Crystal, Symmetry, Functional, Result
MoAs, #194, SevenNet-0 (machine-learned potential), cell volume V (Z = 2) 65.98 Å³
Sn4C3Ge, #115, PET-OMAD-S (machine-learned potential), cell volume V 148.4 Å³; number of formula units Z 1
MgCdO2, #123, PET-OMAD-S (machine-learned potential), volume of the conventional unit cell 46.22 Å³; number of formula units Z 1
MgTaPtAu, #129, r2SCAN meta-GGA, unit cell volume (8 atoms) 133.7 Å³
Y2Ga3AlN6, #156, GGA-PBEsol, unit cell volume (12 atoms) 130.2 Å³; volume per atom 10.85 Å³
Rb2O, #194, GGA-PBEsol, unit cell volume (6 atoms) 215.9 Å³
CdCu2O3, #59, GGA-PBEsol, conventional cell volume (Z = 2) 141.8 Å³
Sc3Ni2In3, #189, r2SCAN meta-GGA, cell volume 151.5 Å³; number of formula units Z 1